DFT results

Crystal & Space group & Case & Theory & Remark & Result & measured \\
\hline
FePd₃Pt₁₂ & P4/mmm & - & r²SCAN & - & formation enthalpy -0.11 eV/atom & - \\
RbIn₄As₃S₂ & P-4m2 & - & G0W0 with spin-orbit coupling & - & computed VBM–CBM gap 1.07 eV & - \\
AgBiMo₂O₈ & I-4 & - & r²SCAN & - & isochoric specific heat capacity (298 K) 0.366 J/g·K & - \\
orthorhombic UB₂C & - & - & r²SCAN & - & bulk modulus B 183 GPa & - \\
MnGa₂TeSe₃ & P1 & - & r2SCAN+rVV10 & - & average on-site force constant of Mn 99 N/m; average on-site force constant of Ga 147 N/m; average on-site force constant of Te 121 N/m; average on-site force constant of Se 124 N/m & - \\
Sn3WO6 & P1 & - & r²SCAN & - & formation enthalpy -1.67 eV/atom & - \\
Sc₃Hf₃FeAs₂ & P-62m & - & r²SCAN & - & average Bader volume of Sc 12.3 Å3; average Bader volume of Hf 19.4 Å3; average Bader volume of Fe 24.1 Å3; average Bader volume of As 28.9 Å3 & - \\
Fe13Rh3 & P4/mmm & - & r²SCAN & - & rigidity modulus 85 GPa; E 224 GPa & - \\
Gd2NBr3 & P-1 & - & r2SCAN+rVV10 shifted to the HSE06 gap & - & long-wavelength refractive index 2.07; high-frequency dielectric constant 4.27; index of refraction at 589 nm 2.13; Δn(λ → ∞) 0.046; birefringence at 589 nm 0.052; Abbe number 26 & - \\
LaPtCrO₆ & P-31c & - & r2SCAN shifted to the HSE06 gap & - & computed offset of the absorption onset above the band gap 0.05 eV; threshold energy for direct absorption of 10 per micrometer 1.13 eV; direct absorption coefficient at 589 nm 11 per μm; limiting efficiency of a 0.5-micrometre-thick solar cell based on the direct absorption spectrum 29.5 % & - \\
Rb2HgF6 & Fm-3m & - & r²SCAN & - & shortest Hg–F bond length 2.07 Å; shortest Rb–F bond length 3.08 Å & - \\
wurtzite-derived BeSiN₂ & - & N_Si defect & r2SCAN with HSE06 band edges & - & triple acceptor level (-2/-3) above Ev 4.93 eV; triple acceptor level (-2/-3) below Ec 1.57 eV & - \\
AuBi₂Sb₂ & C2/m & - & r2SCAN+rVV10 & - & absorptive part of the interband relative permittivity at 3 eV 3.9; absorptive part of the interband relative permittivity at 5 eV 2.4 & - \\
Ba₂PtNi₃ & R-3m & -2% uniaxial deformation along [0001] & r²SCAN & - & avg. transverse strain εT 0.781 % & - \\
AgInTeSe & Cc & - & r2SCAN+rVV10 & - & elastic constant C46 -0.8 GPa & - \\
In₂HfS₃ & P2₁/m & - & r2SCAN + SOC & The undoped crystal's own electrons and holes change the coefficient by 10 μV/K or more up to 10¹⁹ per cm³ at 300 K, up to 10²⁰ at 600 K and up to 10²⁰ at 900 K, and the second set's often at heavier doping and lower temperature too. Those values, of which some even have their sign reversed, hang on the gap, and on giving electrons and holes the same relaxation time. r2SCAN usually makes a gap too narrow. HSE06 gives these bands a gap of 0.11 eV & intrinsic electrical conductivity in the most conductive direction divided by the relaxation time at 300 K 2.3 ×10¹⁸ per Ω m s; intrinsic electrical conductivity in the most conductive direction divided by the relaxation time at 600 K 7.6 ×10¹⁸ per Ω m s; intrinsic electrical conductivity in the most conductive direction divided by the relaxation time at 900 K 14 ×10¹⁸ per Ω m s; undoped σ/τ along the second-best conducting axis at 300 K 1.6 ×10¹⁸ per Ω m s; undoped σ/τ along the second-best conducting axis at 600 K 5.5 ×10¹⁸ per Ω m s; undoped σ/τ along the second-best conducting axis at 900 K 11 ×10¹⁸ per Ω m s & - \\
MnPd & P4/mmm & - & mBEEF & - & total magnetic moment per atom 0.00 μ_B/atom & - \\
Ti5Ge2Sb2 & Cmce & - & r²SCAN & - & DOS at the Fermi level (SOC included) 0.56 per eV per atom & - \\
CdZnTe2 & Cm & Te on Cd's site, site 2a at 0.24 0 0.74 & r2SCAN+rVV10 with HSE06 band edges & further charges may be stable & ZPL for capture of a valence-band hole (initial charge state -2) 1.40 eV; relaxation energy for hole capture in charge state -2 0.29 eV; mean phonon energy ħω for hole capture at q = -2 12 meV; lower bound on the Huang–Rhys factor S for hole capture in charge state -2 23.8; ΔEb (classical, nonradiative hole capture, q = -2) 1.07 eV; Eem (radiative h⁺ capture, initial charge -2) 1.11 eV & - \\
Nd₂TeS₂ & P-3m1 & - & r2SCAN+rVV10 & 4f levels left out & ΔE_hull 2 meV per atom; density 5.55 g/cm³; formation energy with SOC -2.181 eV/atom & - \\
PdIn & Pm-3m & - & LDA & - & computed VBM–CBM gap 0.00 eV & band gap 0 eV (B2, a metal, no gap) \\
CuAu-I-type MnPt & - & - & PBEsol+DMFT at 600 K with a fixed double counting & - & magnetic-ion contribution to the states at the poorer edge of the DMFT gap (0 if there is no gap or a wide band sets it) 0.00 %; average long-lived magnetic moment of the Mn atoms from DMFT 3.93 Bohr magnetons & - \\
Mg₈Ir₂Ag & C2/m & - & r²SCAN & - & DOS at the Fermi level (SOC included) 0.34 per eV per atom & - \\
CsInTlBi & R3m & on the lattice of CsLiTlBi & r²SCAN & - & electron band mass 0.12 m_e & - \\